Simulation summary

## rutile tin dioxide
GGA-PBE results
unit-cell volume (6 atoms): 75.52 Å³

## TaScBa$_{2}$O$_{6}$ [P4/mmm]
SevenNet-l3i5 (machine-learned potential) results
unit-cell volume (Z = 1): 144.7 Å³

## SnNi [Pmmn]
HSE results
unit-cell volume (Z = 2): 65.62 Å³
volume per atom: 16.41 Å³

## PdMgCsF$_{5}$ [Imma]
PBE0 results
unit-cell volume (Z = 4): 531.5 Å³

## Zr$_{6}$In$_{2}$C$_{3}$Se$_{6}$ [P6$_{3}$/m]
r²SCAN results
unit-cell volume: 700.4 Å³
number of formula units Z: 2

## Cu$_{3}$Si$_{2}$ [R-3m]
MS-PBEl results
unit-cell volume (hexagonal axes, Z = 3): 182.8 Å³

## cubic lutetium dihydride
r²SCAN results
unit-cell volume: 124.5 Å³
number of formula units Z: 4

## In$_{4}$AgAuNi$_{2}$ [P2/m]
GGA-PBEsol results
unit-cell volume: 155.1 Å³
number of atoms in the cell: 8

## Li2ClBr [R-3m]
r2SCAN+rVV10 results
unit-cell volume (hexagonal axes): 218.8 Å³
number of atoms in the cell: 12

## CdSn2O5 [Cmcm]
SevenNet-l3i5 (machine-learned potential) results
unit-cell volume: 471.0 Å³
number of atoms in the cell: 32
volume per atom: 14.72 Å³

## Ta$_{4}$GaTe$_{4}$S$_{4}$ [F-43m]
r2SCAN+rVV10 results
unit-cell volume (52 atoms): 1270 Å³

## Cr$_{2}$NaO$_{5}$ [C2/c]
r2SCAN+U results
unit-cell volume: 371.5 Å³
number of atoms in the cell: 32